DFT results

Task: estimate the DFT-r2SCAN result for tetragonal Na2 Sn1 Sr1 Te4 (space group I-42m, no. 121).
Answer: mean electron mass 0.34 m_e

Task: estimate the DFT (LDA) result for tetragonal Ga1 Na1 O4 Pb1 (space group I-4, no. 82) (remark: doubtful: it relaxed to a cell whose proportions differ from the given one's by over 8%).
Answer: volume 15.6 Å³/atom

Task: estimate the r2SCAN+rVV10 result for orthorhombic Cu1 Sb1 Se3 (space group Cmc21, no. 36).
Answer: quadrupole coupling size (Sb) 86.3 MHz and highest NQR line (Sb) 24.6 MHz

Q: What does r2SCAN+U+rVV10 give for monoclinic Br12 Mg1 Mn5 (space group C2/m, no. 12)?
A: The hole mass (along a) is 1.6 m_e and the hole mass (along b) is 1.6 m_e.

Task: estimate the DFT-r2SCAN result for orthorhombic Al3 Mn1 Nb12 (space group Pmmm, no. 47).
Answer: mean Bader basin volume (Nb) 17.8 Å³, mean Bader basin volume (Mn) 16.1 Å³ and mean Bader basin volume (Al) 15.6 Å³

Q: What does HSE06+BSE give for rhombohedral Br6 K2 La1 Rb1 (space group R3, no. 146) (on the lattice of RbK2LaI6) (remark: doubtful)?
A: The binding energy of the lowest direct exciton is 2.251 eV and the refractive index at 589 nm with excitons is 1.733.

Q: What does DFT-r2SCAN give for Ni2AuAl3 (space group P4/mmm)?
A: The interband ε2 (0.5 eV) is 35, the interband ε2 (0.75 eV) is 9.2, the interband ε2 (1 eV) is 5.1, the interband ε2 (1.25 eV) is 5.3, the interband ε2 (1.5 eV) is 9.0 and the interband ε2 (2 eV) is 19.

Q: What does PBEsol+DMFT give for a thin film exposing the (100) face of As2 Co1 La1 Ni1 (about 8 Å thick, with Pr for the outermost La)?
A: The largest lasting moment of a d shell in the paramagnet is 0.462 μB, the largest instantaneous moment of a d shell is 1.444 μB and the mass enhancement of the quasiparticles is 1.386.